First-principles data

According to r2SCAN, La2Pt8Sn (Amm2) has a volume of the conventional unit cell of 437.8 Å³ and a number of atoms in the cell of 22.
According to r2SCAN, IrPt<sub>8</sub> (I4/mmm, tetragonal) has a volume of the conventional unit cell of 273.1 Å³ and a number of atoms in the cell of 18.
At the r2SCAN level, CaB<sub>2</sub>C<sub>6</sub> (Fmm2, orthorhombic) shows a volume of the conventional unit cell (36 atoms) of 411.1 Å³.
According to r2SCAN, HfTiAl (P-3m1) has a volume of the conventional unit cell of 110.4 Å³ and a number of atoms in the cell of 6.
According to r2SCAN, W<sub>2</sub>N (ditungsten nitride) (R-3m, rhombohedral) has a volume of the conventional unit cell (hexagonal axes, 9 atoms) of 109.1 Å³.
According to PBEsol, Cu<sub>3</sub>PS<sub>4</sub> (copper thiophosphate) (Pm, monoclinic) has a volume of the conventional unit cell of 135.6 Å³, a number of formula units Z of 1 and a volume per atom of 16.95 Å³.
At the r2SCAN level, Rb<sub>2</sub>RuO<sub>4</sub> (rubidium ruthenate) (Pnma, orthorhombic) shows a volume of the conventional unit cell of 556.1 Å³ and a number of atoms in the cell of 28.
According to r2SCAN, NiRhSi<sub>4</sub> (R-3m, rhombohedral) has a volume of the conventional unit cell (hexagonal axes, Z = 3) of 251.5 Å³.
At the r2SCAN level, Gd3BiO4Br4 (Amm2) shows a volume of the conventional unit cell of 517.2 Å³ and a number of formula units Z of 2.
According to PET-OMAD-S (machine-learned potential), Zr3Al (P63/mmc) has a volume of the conventional unit cell of 163.5 Å³ and a number of formula units Z of 2.
At the SevenNet-0 (machine-learned potential) level, ZnNiSb<sub>2</sub> (P-3m1, trigonal) shows a volume of the conventional unit cell (4 atoms) of 80.17 Å³ and a volume per atom of 20.04 Å³.
According to MACE-MPA-0 (machine-learned potential), Cs3Ag2I (P4/mmm) has a volume of the conventional unit cell of 285.6 Å³, a number of atoms in the cell of 6 and a volume per atom of 47.60 Å³.
According to LDA, Al<sub>4</sub>PtNi (P2/m, monoclinic) has a volume of the conventional unit cell (6 atoms) of 82.99 Å³.
At the WC level, NaLiSrSe<sub>2</sub> (P3m1, trigonal) shows a volume of the conventional unit cell of 127.6 Å³ and a number of formula units Z of 1.
At the PBE level, Ta<sub>2</sub>MoHg (Fm-3m, cubic) shows a volume of the conventional unit cell of 289.2 Å³ and a number of formula units Z of 4.
At the r2SCAN level, Mg<sub>4</sub>Rh<sub>3</sub>Zn (I4/mmm, tetragonal) shows a volume of the conventional unit cell (16 atoms) of 241.8 Å³.
According to Stillinger-Weber (force field), ordered CdS<sub>0.25</sub>Se<sub>0.75</sub> (I-42m, tetragonal) has a volume of the conventional unit cell of 431.1 Å³ and a number of atoms in the cell of 16.
At the rev-vdW-DF2 level, PbBr<sub>2</sub> (lead bromide) (P6<sub>3</sub>mc, hexagonal) shows a volume of the conventional unit cell (6 atoms) of 213.5 Å³.
According to PET-OMat-S (machine-learned potential), MgZnSSe (P63mc) has a volume of the conventional unit cell of 187.4 Å³, a number of formula units Z of 2 and a volume per atom of 23.43 Å³.
According to r2SCAN, TaNbCN (P-1, triclinic) has a volume of the conventional unit cell (8 atoms) of 88.46 Å³ and a volume per atom of 11.06 Å³.
According to PET-MAD-S 1.6 (machine-learned potential), Rb2Na2TiTe4 (C222) has a volume of the conventional unit cell (18 atoms) of 729.0 Å³.
At the PET-OMAD-S+D3(BJ) (machine-learned potential) level, Li<sub>2</sub>AgAuTiS<sub>4</sub> (I222, orthorhombic) shows a volume of the conventional unit cell of 331.1 Å³ and a number of formula units Z of 2.
According to r2SCAN, Al<sub>5</sub>N<sub>3</sub>As<sub>2</sub> (I4/mmm, tetragonal) has a volume of the conventional unit cell of 260.0 Å³ and a number of atoms in the cell of 20.
At the r2SCAN level, Y<sub>12</sub>TlSn<sub>3</sub> (P4/mmm, tetragonal) shows a volume of the conventional unit cell of 453.4 Å³, a number of formula units Z of 1 and a volume per atom of 28.33 Å³.
At the r2SCAN level, Ca<sub>2</sub>WAl (P4/nmm, tetragonal) shows a volume of the conventional unit cell (8 atoms) of 202.7 Å³ and a volume per atom of 25.34 Å³.
According to PBEsol, SrAgBi<sub>2</sub>O<sub>6</sub> (Cmmm, orthorhombic) has a volume of the conventional unit cell of 311.4 Å³ and a number of atoms in the cell of 20.
At the r²SCAN+U level, Cs<sub>2</sub>Cu<sub>2</sub>Si<sub>8</sub>O<sub>19</sub> (P2<sub>1</sub>/m, monoclinic) shows a volume of the conventional unit cell of 993.2 Å³ and a number of formula units Z of 2.
At the LDA level, La<sub>2</sub>AgF<sub>8</sub> (C2/m, monoclinic) shows a volume of the conventional unit cell of 335.6 Å³ and a number of atoms in the cell of 22.
At the r²SCAN+rVV10 level, VFe<sub>2</sub>C (Pna2<sub>1</sub>, orthorhombic) (remark: doubtful) shows a volume of the conventional unit cell (Z = 4) of 159.2 Å³.
At the PBEsol level, AuCuBr<sub>6</sub> (R-3, rhombohedral) shows a volume of the conventional unit cell (hexagonal axes, Z = 3) of 622.0 Å³ and a volume per atom of 25.92 Å³.
According to r2SCAN, Mg<sub>2</sub>MoIr<sub>5</sub>B<sub>2</sub> (P4/mbm, tetragonal) has a volume of the conventional unit cell of 267.4 Å³ and a number of formula units Z of 2.
At the PBEsol level, SnO (tin monoxide) (P2<sub>1</sub>3, cubic) shows a volume of the conventional unit cell (8 atoms) of 140.4 Å³.